Crystal  Symmetry  Case  Method  Remark  Result
Sc₂Mn₃Ir  C2/m  -  r²SCAN  -  bulk modulus 101 GPa
beta-silicon nitride  -  vacancy–Hf defect pair (Va_Si–Hf_Si)  PBE0  Hf_Si–v_Si(-4) may not be converged; Hf_Si–v_Si can rearrange into a lower defect; v_Si(-4) may not be converged; v_Si can rearrange into a lower defect  binding energy (positive if they attract) (Hf_Si(0) + v_Si(-4) → Hf_Si–v_Si(-4)) 2.35 eV
CoRu₃Ni₄Si₄  Pm  -  MACE-MPA-0 (machine-learned potential)  -  volume 11.7 Å³/atom
Ce₂AuP₂O  P1̄  at a temperature of 300 K  r²SCAN  -  lattice thermal conductivity (a) 4.3 W/(m K); lattice thermal conductivity (b) 2.6 W/(m K); lattice thermal conductivity (c) 2.0 W/(m K)
KLiIn2Br8  I-4m2  -  r2SCAN+rVV10  -  electron mass (in the ab plane) 0.55 m_e; electron mass (along c) 0.29 m_e
LaAu  Pnma  on the r2SCAN structure  RPA  -  energy of formation -0.76 eV/atom
SrBi2O4  C2/m  electrons  r2SCAN+SOC  -  Seebeck coefficient at 300 K (doping 1e+18 per cm³) -531 μV/K; Seebeck coefficient at 300 K (doping 1e+19 per cm³) -334 μV/K; Seebeck coefficient at 300 K (doping 1e+20 per cm³) -150 μV/K; Seebeck coefficient at 300 K (doping 1e+21 per cm³) -25 μV/K
RbAlH2  Pnma  -  r²SCAN  -  nearest neighbours (Al–H) 1.68 Å; nearest neighbours (Rb–H) 2.92 Å
SrAg₃Au₉  C2/m  -  r²SCAN  -  electrons per atom (filled shells, Ag 4d) 9.8; band centre from the Fermi level (filled shells, Ag 4d) -4.78 eV; electrons per atom (filled shells, Au 5d) 9.8; band centre from the Fermi level (filled shells, Au 5d) -4.13 eV
Ba₃Ca₄Sn₄  Immm  -  r²SCAN  -  energy of formation -0.80 eV/atom
FeAgNi  I4mm  fixed FeRhNi cell  SevenNet-l3i5 (machine-learned potential)  doubtful: it relaxed to a cell whose proportions differ from the given one's by over 8%  lowest optical phonon at the zone centre (negative if imaginary) 139.1 cm⁻¹
YRuSb₂  P4/nmm  -  r²SCAN  -  plasma frequency 4.62 eV; rms Fermi velocity 7.62 ×10⁵ m/s; resistivity times mean free path 19.5 ×10⁻¹⁶ Ω m²; lowest plasma frequency 2.54 eV; highest plasma frequency 5.36 eV; resistivity times mean free path along best axis 15.4 ×10⁻¹⁶ Ω m²
Ba₃PuO₆  P2₁/c  -  r2SCAN+U  -  electrons per atom (filled shells, Ba 5p) 5.9; band centre from the valence band top (filled shells, Ba 5p) -11.37 eV; electrons per atom (filled shells, Pu 6d) 1.7; band centre from the valence band top (filled shells, Pu 6d) -3.33 eV; electrons per atom (filled shells, Pu 5f) 4.7; band centre from the valence band top (filled shells, Pu 5f) -1.99 eV
Cd₂OTe  I4̄2d  -  r²SCAN  -  rms displacement at 298 K (Cd, c) 0.130 Å; rms displacement at 298 K (Cd, perpendicular to c) 0.133 Å; rms displacement at 298 K (O, c) 0.105 Å; rms displacement at 298 K (O, perpendicular to c) 0.108 Å; rms displacement at 298 K (Te, c) 0.132 Å; rms displacement at 298 K (Te, perpendicular to c) 0.118 Å
ScBe₃As₃  R3̄  -  r2SCAN+rVV10  -  elongation of the equilibrium shape 1; flatness of the equilibrium shape 1; share of the equilibrium shape on its main form of face 61 %; mean surface energy of the equilibrium shape 0.768 J/m²; formation energy of a 5 nm particle -0.503 eV per atom; sphericity of the equilibrium shape 0.89
FeSi-type RuGe  -  -  Boltzmann equation in the hybrid HSE06  -  ratio of the best direction's lattice thermal conductivity to the worst's at 300 K by the Boltzmann equation in HSE06 1.00; lattice thermal conductivity in its worst direction at 300 K by the Boltzmann equation in HSE06 11.69 W/(m K); mean width of the phonons, as a share of their frequency, in HSE06 at 300 K 0.5 %; mean lattice thermal conductivity at 300 K by the Boltzmann equation in HSE06 11.69 W/(m K)